First-principles data

In experiments on unstrained InCuTe2 (chalcopyrite, I-42d), the band gap is 0.95 eV (298 K). At the HSE06 level, chalcopyrite InCuTe2 (applied [110]–[001] shear of +3.6%) shows a theoretical minimum direct band gap of 0.945 eV, a strain-induced change in total energy of 3.637 meV/atom and a shear stress of 1.057 GPa. According to r2SCAN, tetragonal Rh4SrAs3 (#123) has an ε2 at 0.5 eV excluding the intraband (Drude) term of 39, an ε2 at 0.75 eV excluding the intraband (Drude) term of 23, an ε2 at 1 eV excluding the intraband (Drude) term of 24, an ε2 at 1.25 eV excluding the intraband (Drude) term of 24, an ε2 at 1.5 eV excluding the intraband (Drude) term of 33 and an ε2 at 2 eV excluding the intraband (Drude) term of 18. According to r2SCAN, Sc2PdPt (P4/mmm) has a formation energy of -1.1 eV/atom. At the LDA+SOC level, trigonal ordered Mg0.5Hg0.5S0.25Se0.75 (#156) (in the Cd2Hg2SSe3 lattice) shows a softest optical mode frequency at q = 0 (negative if unstable) of 22.91 cm^-1. According to SevenNet-l3i5 (machine-learned potential), orthorhombic ZnBaO2 (#33) has a formation energy of -2.0 eV/atom. According to r2SCAN, a Pd-for-Ir substitution (PdIr) in tetragonal AuIr2Ti2 (#127) (1-in-12 replacement) has an average DOS within approximately ±0.4 eV of the Fermi level of 0.571 states/eV per atom. According to r2SCAN+rVV10, monoclinic Os2SrO8 (#12) has a theoretical Eg (with SOC) of 0.00 eV. At the LDA (VWN) level, rhombohedral Ag2TeI6 (#148) (remark: doubtful) shows an effective mass of electrons of 1.00 m₀. At the r2SCAN+rVV10 level, the (110) surface of La4As3 (I-43d) (ending in LaAs over 2 La) shows a work function φ of 2.9 eV. At the HSE06+D3(BJ) level, hexagonal VWS2Se2 (#187) shows a softest optical mode frequency at q = 0 (negative if unstable) of 33.73 cm^-1. According to r2SCAN, La2Zn2O5 (Pnma) has a Wulff shape elongation of 1.08, a particle flatness (Wulff model) of 1.16, a dominant facet family's share of the equilibrium crystal shape (ECS) area of 42 %, a ⟨γ⟩_Wulff of 1.00 J m⁻², a formation energy of a 5 nm nanoparticle of -2.607 eV/atom and an equilibrium crystal shape (ECS) sphericity Ψ of 0.91. At the HSE06 level, TlNiInBr6 (P312) shows a maximum absolute local magnetic moment on Ni (atomic-sphere integration) of 1.65 μB.